Calculated properties

Calculations on Ba2YRuO6 (Fm-3m) with r²SCAN yield a shear modulus of 83.7 GPa, a Young's modulus of 212 GPa, a Poisson's ratio σ of 0.26, a ρ_calc of 6.40 g/cm³, a bulk modulus −V(∂P/∂V) of 149 GPa and a Ranganathan–Ostoja-Starzewski anisotropy index of 0.30.